Simulation summary

N3Ti4 (space group C2/m, monoclinic), (201) slab by r2SCAN -> surface energy per unit area 2.1 J m-2
BaLi2Sb2Sr (space group P-3m1, trigonal), (11-20) slab, d_slab = 7.2 Å by HSE06 -> surface energy per unit area 0.7 J m-2